| Compound | Space group | Case | Functional | Remark | Result |
|---|---|---|---|---|---|
| HfTaSi | P4/nmm, no. 129 | - | MS2 | - | density of states within about 0.2 eV of the Fermi level 0.404 states/eV per atom |
| Zn2SnGeAs4 | I-4, no. 82 | - | r²SCAN | - | field gradient Vzz (Sn) -0.36 ×10²¹ V/m²; field gradient's asymmetry (Sn) 0.00; field gradient Vzz (Ge) 0.41 ×10²¹ V/m²; field gradient's asymmetry (Ge) 0.00; quadrupole coupling size (Ge) 1.93 MHz; highest NQR line (Ge) 0.322 MHz |
| MgBe3H4F4 | C2, no. 5 | - | PET-MAD-S 1.6 (machine-learned potential) | - | bulk modulus 9 GPa |
| TaNbNi6 | Pmm2, no. 25 | - | r²SCAN | metallic, and in good metals electrons carry most of the heat | bulk over shear modulus 2.72; longitudinal sound speed 5.72 km/s; transverse sound speed 2.84 km/s; mean sound speed 3.19 km/s; Debye temperature 414 K; minimum lattice thermal conductivity 1.2 W/(m K) |
| Cu7Al3 | C2/m, no. 12 | - | r²SCAN | - | interband ε2 (3 eV) 12; interband ε2 (5 eV) 6.8 |
| Zn2SnO4 | P4122 | Sn 3d core level, reference: white tin, in space group 141 | r²SCAN | - | binding energy from the valence band top 484.64 eV; binding energy shift -0.26 eV; initial state part of the shift -2.05 eV; screening part of the shift 1.79 eV |
| orthorhombic AlTaO4(001) with a TiO2(100) (P42/mnm) overlayer, lattice match 2 | - | - | r²SCAN+rVV10 | - | work of separation 2.54 J/m²; shortest distance across 1.88 Å; interface dipole 0.153 eV |
| Hf3C2 | P-3m1 | - | r²SCAN | without LO-TO splitting | highest zone-center phonon frequency 589 cm-1 |